r2SCAN+rVV10 run on rhombohedral Bi2Po2S (R-3m) finished: energy offset between the first and second valence bands = 0.46 eV
r2SCAN meta-GGA run on monoclinic MgV2O6 (magnesium metavanadate) (P21) finished: energy offset between the first and second valence bands = 0.17 eV
r2SCAN+rVV10 run on monoclinic C9H17NO3 (P21) finished: energy offset between the first and second valence bands = 0.00 eV
r2SCAN meta-GGA run on tetragonal cesium germanide (CsGe) (I41/acd) finished: energy offset between the first and second valence bands = 0.08 eV
r2SCAN meta-GGA run on trigonal sodium thallium beryllium fluoride (NaTl3Be2F8) (P-3m1) finished: energy offset between the first and second valence bands = 0.00 eV
r2SCAN meta-GGA run on NaErGeO4 (Pnma) finished: energy offset between the first and second valence bands = 0.00 eV
r2SCAN meta-GGA run on rhombohedral rubidium sodium copper phosphide (RbNa2Cu3P2) (R-3m) finished: energy offset between the first and second valence bands = 0.00 eV
r2SCAN+rVV10 run on triclinic C13H16N4O4S (P-1) finished: energy offset between the first and second valence bands = 0.08 eV
r2SCAN+rVV10 run on rhombohedral thallium scandium indium bromide (Tl2ScInBr6) (R-3) finished: energy offset between the first and second valence bands = 0.95 eV
r2SCAN meta-GGA run on monoclinic rubidium sodium aluminum fluoride (RbNa2AlF6) (P21/c) finished: energy offset between the first and second valence bands = 0.00 eV
r2SCAN+rVV10 run on C16H16N2O4Se (C2/c) finished: energy offset between the first and second valence bands = 0.14 eV
r2SCAN+rVV10 run on vacancy-ordered double perovskite cesium hafnium iodide finished: energy offset between the first and second valence bands = 0.00 eV